Within DFT (r2SCAN), SnF2 (Ama2) is found to have a cell volume V (12 atoms) of 216.7 Å³.
Rb2CdO2 (I4/mmm, #139) was studied in DFT (r2SCAN), where its cell volume V (Z = 2) equals 244.7 Å³ and its volume per atom equals 24.47 Å³.
Within DFT (PBE), Zn6GaAl3O12 (Cm, #8) is found to have a cell volume V of 485.3 Å³ and a number of formula units Z of 2.
Within PBE+D3(BJ), NiSO (R3m, #160) is found to have a cell volume V (hexagonal axes, Z = 3) of 117.7 Å³.
Cs2AgCl (Cmcm, #63) was studied in PET-MAD-S 1.6 (machine-learned potential), where its cell volume V equals 697.2 Å³, its number of atoms in the cell equals 16 and its volume per atom equals 43.58 Å³.
CuAlTeSe (I212121) was studied in DFT (r2SCAN), where its cell volume V equals 391.0 Å³ and its number of formula units Z equals 4.
Tl2Ag3InTe4 (P-3m1, #164) was studied in r2SCAN+rVV10, where its cell volume V (Z = 2) equals 603.8 Å³.
Within MACE-MPA-0 (machine-learned potential), CdHfAs2O8 (I-4m2, #119) is found to have a cell volume V of 304.8 Å³, a number of atoms in the cell of 24 and a volume per atom of 12.70 Å³.
Within MACE-MPA-0+D3(BJ) (machine-learned potential), Zn3HgW2O8 (P1) is found to have a cell volume V of 203.8 Å³ and a number of formula units Z of 1.
Zn2OS (Cm, #8) was studied in SevenNet-l3i5 (machine-learned potential), where its cell volume V (16 atoms) equals 253.0 Å³.
Within PET-MAD-S 1.6 (machine-learned potential), ZnTiGa2 (P4/mmm, #123) is found to have a cell volume V of 59.79 Å³ and a number of atoms in the cell of 4.
YHfTaO6 (P2_1/c, #14) was studied in hybrid DFT (HSE06), where its cell volume V equals 450.0 Å³ and its number of atoms in the cell equals 36.
Within PET-MAD-S 1.6+D3(BJ) (machine-learned potential), KBaSb (F-43m) is found to have a cell volume V (Z = 4) of 546.1 Å³ and a volume per atom of 45.51 Å³.
Within DFT (PBEsol), ordered MgS0.5Te0.25Se0.25 (Pm, #6) is found to have a cell volume V of 412.9 Å³ and a number of atoms in the cell of 16.
Within DFT (PBEsol), CaPbSn2O6 (Pmm2, #25) is found to have a cell volume V (Z = 1) of 135.1 Å³.
CsTlZn2Cl6 (C2/c, #15) was studied in r2SCAN+rVV10, where its cell volume V equals 1248 Å³ and its number of formula units Z equals 4.